When ZnK2Te2 [Ibam, No. 72] (gap: G0W0, wavelength: 589, thickness: 500) is calculated with r2SCAN+rVV10 with independent particles and G0W0's gap, the variation of the optical absorption onset with polarisation is 0.22 eV, the optical absorption coefficient α at 589 nm is 0.00 per μm, the photovoltaic efficiency limit for an absorber thickness of 500 nm is 0.2 %, the electronic contribution to the relative permittivity at the independent-particle level is 4.44 and the Abbe value is 15.9.